First-principles data

formula, symmetry, case, theory, remark, result
SrSnF6, #225, -, r2SCAN, doubtful, reciprocal of the direction-averaged inverse hole effective mass 6.085 m_0
Na2GeBrCl3, #38, -, LDA, -, reciprocal of the direction-averaged inverse hole effective mass 1.267 m_0; GH 11.80 GPa; E_Hill 30.49 GPa; maximum zone-centre phonon frequency ω_max of the modelled cell 240.4 cm^-1; νH 0.292; polycrystalline longitudinal elastic wave velocity vl 3.605 km s⁻¹
K2SrCd2S4, #12, -, PBEsol, doubtful, reciprocal of the direction-averaged inverse hole effective mass 0.969 m_0
Cs4OCl2, #139, -, PBEsol, doubtful, reciprocal of the direction-averaged inverse hole effective mass 0.906 m_0
Pb2TiSnO6, #25, -, mTASK, -, reciprocal of the direction-averaged inverse hole effective mass 0.652 m_0
ZrSnS4, #12, -, TASK, "doubtful: differences from other cells or methods may come from unequal k-meshes, smearings or other settings", reciprocal of the direction-averaged inverse hole effective mass 0.910 m_0
CsAgLi2Sn2S4, #8, -, r2SCAN, doubtful, reciprocal of the direction-averaged inverse hole effective mass 1.570 m_0
Hf3TiS3Se5, Pm, -, r2SCAN+D3(BJ), -, reciprocal of the direction-averaged inverse hole effective mass 0.586 m_0
ordered Sr3Si0.75Ge0.25O, #6, +3% uniaxial strain along [001], r2SCAN, -, "reciprocal of the direction-averaged inverse hole effective mass 0.219 m_0; strain energy per atom 4.832 meV/atom; uniaxial stress (+ tensile, − compressive) 1.985 GPa"
Cs2LiAlH6, Fm-3m, -, PBEsol, -, reciprocal of the direction-averaged inverse hole effective mass 0.708 m_0; GH 9.70 GPa; E_Hill 26.13 GPa; elastic modulus C11 28.91 GPa; elastic modulus C12 28.08 GPa
ScBiO3, #12, -, WC, -, reciprocal of the direction-averaged inverse hole effective mass 2.058 m_0
ordered NbCoSi0.5Ge0.5, #115, +1.2% uniaxial strain along [001], r2SCAN, doubtful, reciprocal of the direction-averaged inverse hole effective mass 0.573 m_0
SrMg5As4, #164, -, HLE17, -, reciprocal of the direction-averaged inverse hole effective mass 0.300 m_0
ordered Ba0.5Sr0.5CdF4, #8, -, r2SCAN, doubtful, reciprocal of the direction-averaged inverse hole effective mass 2.868 m_0
Bi2Sb2S3Se3, R3m, -, TM, doubtful, reciprocal of the direction-averaged inverse hole effective mass 1.342 m_0
GaPOSe2S, #1, -, PBEsol, -, "reciprocal of the direction-averaged inverse hole effective mass 1.293 m_0; GH 16.86 GPa; E_Hill 40.90 GPa; maximum zone-centre phonon frequency ω_max of the modelled cell 935.4 cm^-1; energy of mixing ΔE_mix (reference states: GaPOS3 and GaPOSe3, both in space group P1) 1.559 meV/atom; νH 0.213"
Li2PbF6 (lithium hexafluoroplumbate), #150, -, HISS, doubtful, reciprocal of the direction-averaged inverse hole effective mass 4.356 m_0
YOBr, R-3m, -, r2SCAN+D3(BJ), -, reciprocal of the direction-averaged inverse hole effective mass 2.569 m_0; GH 20.90 GPa; E_Hill 53.58 GPa; elastic modulus C11 126.1 GPa; elastic modulus C12 43.42 GPa
ordered Ba2Cu2Te0.5S0.5Se2, #2, -, r2SCAN, doubtful, reciprocal of the direction-averaged inverse hole effective mass 0.767 m_0
Hf2TiSiO8, #35, -2% biaxial strain in the (001) plane, LDA, -, reciprocal of the direction-averaged inverse hole effective mass 2.066 m_0
SiSbTe3, #148, -, r2SCAN+D3(BJ), -, reciprocal of the direction-averaged inverse hole effective mass 0.687 m_0
Ag2HfSO6, Fm-3m, at 10 GPa, PBEsol, doubtful, reciprocal of the direction-averaged inverse hole effective mass 3.104 m_0
ordered Cd0.2Mg0.8O, #139, -, PBEsol, -, reciprocal of the direction-averaged inverse hole effective mass 0.628 m_0
ordered Al0.375Ga0.625P0.375As0.5Sb0.125, #6, -, r2SCAN, -, "reciprocal of the direction-averaged inverse hole effective mass 0.238 m_0; maximum zone-centre phonon frequency ω_max of the modelled cell 444.5 cm^-1; energy of mixing ΔE_mix (reference states: Ga8P3As4Sb and Al8P3As4Sb, both in space group Pm) 8.474 meV/atom"